{"compound": "orthorhombic NH4BePO4", "space_group": "No. 33", "method": "DFT-r2SCAN", "powder d [pm/V]": 0.30, "largest d with pump and harmonic polarised alike [pm/V]": 0.42, "Miller ratio [pm/V]": 0.096}
{"compound": "triclinic ZnIn2Te2S2", "space_group": "No. 1", "method": "DFT-r2SCAN", "powder d [pm/V]": 44.2, "largest d with pump and harmonic polarised alike [pm/V]": 75.3, "Miller ratio [pm/V]": 0.178}
{"compound": "Bi2OS2", "space_group": "Cmc21", "method": "DFT-r2SCAN", "powder d [pm/V]": 24.6, "largest d with pump and harmonic polarised alike [pm/V]": 57.0, "Miller ratio [pm/V]": 0.034}